Formula; Symmetry; Case; Functional; Result
CsHgGaSe3; C2/c, No. 15; temperature: 300; Boltzmann equation in r2SCAN+rVV10; "mean lattice thermal conductivity at 300 K by the Boltzmann equation in r2SCAN 0.54 W/(m K); lattice thermal conductivity in its worst direction at 300 K by the Boltzmann equation in r2SCAN 0.28 W/(m K); ratio of the best direction's lattice thermal conductivity to the worst's at 300 K by the Boltzmann equation in r2SCAN 2.33; mean width of the phonons, as a share of their frequency, in r2SCAN with dispersion forces at 300 K 4.9 %; share of the lattice thermal conductivity that is tunnelling between modes in r2SCAN with dispersion forces at 300 K 34 %"
Zr3SnO8; P2; temperature: 300; Boltzmann equation in r2SCAN; "mean lattice thermal conductivity at 300 K by the Boltzmann equation in r2SCAN 7.81 W/(m K); lattice thermal conductivity in r2SCAN at 300 K in the worst direction 5.90 W/(m K); ratio of the best direction's lattice thermal conductivity to the worst's at 300 K by the Boltzmann equation in r2SCAN 1.60; mean width of the phonons, as a share of their frequency, at 300 K by the Boltzmann equation in r2SCAN 1.70 %; share of the lattice thermal conductivity that is tunnelling between modes at 300 K by the Boltzmann equation in r2SCAN 5.00 %"
WB6O12; R-3; temperature: 300; Boltzmann equation in r2SCAN; "mean lattice thermal conductivity at 300 K by the Boltzmann equation in r2SCAN 2.07 W/(m K); lattice thermal conductivity in r2SCAN at 300 K in the worst direction 1.35 W/(m K); ratio of the lattice thermal conductivity in r2SCAN at 300 K in the best direction to that in the worst 2.6; mean width of the phonons, as a share of their frequency, in r2SCAN at 300 K 4.9 %; share of the lattice thermal conductivity that is tunnelling between modes at 300 K by the Boltzmann equation in r2SCAN 22.12 %"
NbV3O4(AsO4)4; P4; temperature: 300; Boltzmann equation in r2SCAN+rVV10; "mean lattice thermal conductivity at 300 K by the Boltzmann equation in r2SCAN 7.00 W/(m K); lattice thermal conductivity in r2SCAN with dispersion forces at 300 K in the worst direction 3.24 W/(m K); ratio of the best direction's lattice thermal conductivity to the worst's at 300 K by the Boltzmann equation in r2SCAN 2.74; mean width of the phonons, as a share of their frequency, in r2SCAN with dispersion forces at 300 K 1.5 %; share of the lattice thermal conductivity that is tunnelling between modes at 300 K by the Boltzmann equation in r2SCAN 7.02 %"